Within HSE06+D3, (NH₄)₂TiF₆ (No. 164) is found to have a unit-cell volume (17 atoms) of 141.8 Å³.

Within mBEEF, Fr₂CuAgTiTe₄ (No. 21) is found to have a cell volume V (Z = 2) of 654.0 Å³.

Within LDA, hcp Al (No. 194) is found to have a unit cell volume of 31.66 Å³ and a number of atoms in the cell of 2.

Within LDA, AsP (R3m) is found to have a cell volume (hexagonal axes, Z = 3) of 107.6 Å³.